Simulation summary

We ran rev-vdW-DF2 on (N3S4)(NO3) (space group P21/c) and found that its cell volume (44 atoms) is 705.3 Å³. When B3 magnesium selenide is calculated with GGA-PBEsol, the cell volume is 209.2 Å³ and the number of atoms in the cell is 8.